Calculated properties

Ag3ScZrTe5 in P2_1/m, No. 11
functional: r2SCAN+rVV10
unit cell volume: 525.2 Å³
number of atoms in the cell: 20
volume per atom: 26.26 Å³

Ba2In5AlGa2 in P-4m2
functional: PBEsol
volume of the conventional unit cell: 262.5 Å³
number of formula units Z: 1

Rb2K3InI6 in C2/m, No. 12
functional: r2SCAN+rVV10
unit cell volume (Z = 2): 1070 Å³
volume per atom: 44.59 Å³

In3GaP4 in Pm, No. 6
functional: PBEsol
unit cell volume (8 atoms): 191.9 Å³

graphite (carbon) in P6_3/mmc, No. 194
functional: r2SCAN+rVV10
cell volume V: 34.88 Å³
number of atoms in the cell: 4

TaTiRh4Al6 in I4/mmm
functional: mBEEF
unit cell volume (24 atoms): 335.9 Å³

Mn2AlSi2 in C2/m, No. 12
functional: r²SCAN
unit-cell volume (Z = 2): 130.7 Å³
volume per atom: 13.07 Å³

α-sodium antimony disulfide
functional: PBE
cell volume: 397.1 Å³
number of formula units Z: 4
volume per atom: 24.82 Å³

phosphorus pentaselenide (P2Se5) in Fdd2, No. 43
functional: PBEsol
volume of the unit cell (Z = 8): 1589 Å³

Ta2Hf3VC3 in P3m1
functional: HSE06
volume of the conventional unit cell (9 atoms): 130.2 Å³

Ca2CrO3(PO4) in Cm
functional: r2SCAN+U
volume of the unit cell (22 atoms): 303.4 Å³

EuOs4B4 in P4_2/nmc, No. 137
functional: PBE
cell volume (Z = 2): 218.7 Å³
volume per atom: 12.15 Å³